Computed values

intermetallic Ag2Ga5Al5 [C2/m] was studied in DFT-r2SCAN, where its mean Bader charge (Ag) equals -0.91 e, its mean Bader charge (Ga) equals -0.34 e and its mean Bader charge (Al) equals 0.70 e.

Within r²SCAN+rVV10, Ag2CdSiSe3S [Cm] is found to have a mean on site force constant (Ag) of 53 N/m, a mean on site force constant (Cd) of 80 N/m, a mean on site force constant (Si) of 240 N/m, a mean on site force constant (Se) of 135 N/m and a mean on site force constant (S) of 151 N/m.

Ca2Ni3O8 [C2/m] was studied in r²SCAN+U + SOC (remark: The undoped crystal's own electrons and holes change the coefficient by 10 μV/K or more up to 10¹⁹ per cm³ at 900 K, and the second set's often at heavier doping and lower temperature too. Those values hang on the gap, and on giving electrons and holes the same relaxation time. HSE06 gives these bands a gap of 2.47 eV), where its undoped conductivity over relaxation time (600 K) equals 0.00027 ×10¹⁸ per Ω m s and its undoped conductivity over relaxation time (900 K) equals 0.016 ×10¹⁸ per Ω m s.

Within r²SCAN+U, GeWO4 [C2/c] is found to have an electron density of states mass of 6.3 m_e, an effective density of conduction states at 300 K of 4e+20 per cm³, a distance to the next conduction band of 0.28 eV, a hole mass of 0.78 m_e, a hole density of states mass of 1.1 m_e and an effective density of valence states at 300 K of 2.9e+19 per cm³.

GeTeSe [C2/m] (at 300 K) was studied in r²SCAN+rVV10, where its cubic forces at classical thermal displacements percent of harmonic equals 20, its four phonon percent of heat carrying phonons scattering equals 12 and its tunnelling percent of conductivity equals 4.

intermetallic Zr3ZnIn2 [P4/mmm] was studied in DFT-r2SCAN, where its density of states within about 0.4 eV of the Fermi level equals 0.682 states/eV per atom.

One lanthanum and one yttrium atom with their lattice sites swapped in lanthanum yttrium oxide La3YO6 [R-3] (charge: 0) was studied in DFT-r2SCAN, where its energy to exchange two nearby atoms equals 0.36 eV.

The (001) surface of SnGeS3 [C2/m] was studied in r²SCAN+rVV10, where its surface ionization energy equals 6.2 eV.

Within r²SCAN + SOC, SrCuSbOSe2 [P21/m] (remark: The undoped crystal's own electrons and holes change the coefficient by 10 μV/K or more up to 10¹⁸ per cm³ at 900 K, and the second set's often at heavier doping and lower temperature too. Those values hang on the gap, and on giving electrons and holes the same relaxation time. r2SCAN usually makes a gap too narrow. HSE06 gives these bands a gap of 1.78 eV) is found to have a undoped Seebeck coefficient with scattering by density of states (600 K) of -1025 μV/K and a undoped Seebeck coefficient with scattering by density of states (900 K) of -690 μV/K.

cubic magnesium oxide (100) on a hexagonal copper(I) iodide (10-10) substrate was studied in r²SCAN+rVV10, where its work of separation equals 0.237 J/m², its shortest distance across equals 2.00 Å and its interface dipole equals -0.426 eV.

Within DFT-r2SCAN, C15 CaPt2 [Fd-3m] is found to have a resistivity at 300 K of 25 μΩ cm.

Ba2NbO4 [I4/mmm] was studied in DFT-r2SCAN, where its energy of formation equals -3.0 eV per atom.

Within DFT-HSE06, the (001) facet of barium tin sulfide BaSn2S5 [Pccn] (terminated by Ba over 3 S, from the bulk band edges) is found to have a surface electron affinity of 3.4 eV.

Within DFT-r2SCAN, Ca2Ir5InSi2 [P4/mbm] is found to have a colour CIELAB (L*) of 81, a colour CIELAB (a*) of -2, a colour CIELAB (b*) of 12 and a colour CIELAB (C*) of 12.

Within DFT-r2SCAN, the barium chromium sulfide Ba3Cr2S6 [R-3c] (at a temperature of 600 K) is found to have a lattice thermal conductivity (a) of 0.94 W/(m K), a lattice thermal conductivity (b) of 0.94 W/(m K) and a lattice thermal conductivity (c) of 1.6 W/(m K).

Within DFT-r2SCAN, Ca2BiSbO6 [R3] is found to have a largest Pockels coefficient of 6.53 pm/V, a largest n3r of 61.0 pm/V and a largest n3r over the permittivity along the field of 2.93 pm/V.

Within r²SCAN+rVV10, Ba6As2I3Cl [C2/m] is found to have a states at the Fermi level per eV per atom of its element (Ba 5d) of 0.70, a states at the Fermi level per eV per atom of its element (As 4s) of 0.001, a states at the Fermi level per eV per atom of its element (As 4p) of 0.050, a states at the Fermi level per eV per atom of its element (I 5p) of 0.031 and a states at the Fermi level per eV per atom of its element (Cl 3p) of 0.018.

Within DFT-r2SCAN, 4H-Cu [P63/mmc] is found to have a highest phonon energy of 32 meV.

Within DFT-r2SCAN, Al4GaN4As [I-4m2] (remark: doubtful) is found to have a reflectance at 589 nm of 7.160 %, a refractive index at 589 nm of 1.681 and an extinction coefficient at 589 nm of 0.235.

Within DFT-r2SCAN, calcium disilicide (CaSi2) [P63mc] is found to have a states at the Fermi level per eV per atom of its element (Ca 3d) of 0.15 and a states at the Fermi level per eV per atom of its element (Si 3p) of 0.065.

A Ga interstitial in monoclinic gallium oxide was studied in DFT-r2SCAN, where its metastable transition level above valence band (+3/+2) equals 2.65 eV and its metastable transition level above valence band (+2/+1) equals 2.63 eV.

Within DFT-r2SCAN, intermetallic Cu7Zn2Ga2 [Imm2] is found to have a states at the Fermi level per eV per atom of its element (Cu 3d) of 0.088, a states at the Fermi level per eV per atom of its element (Zn 3d) of 0.008, a states at the Fermi level per eV per atom of its element (Ga 4s) of 0.078 and a states at the Fermi level per eV per atom of its element (Ga 4p) of 0.45.

Within GW (G0W0 from PBEsol), the tin platinum sulfide SnPtS4 [P3m1] (-3% (0001) biaxial strain) is found to have a calculated smallest direct gap of 2.324 eV.

Within DD-RSH-CAM, Ge replacing In in indium gallium zinc oxide (ZnInGaO4) [R3m] is found to have a transition level above valence band (+1/0) of 4.44 eV and a transition level below conduction band (+1/0) of 0.03 eV.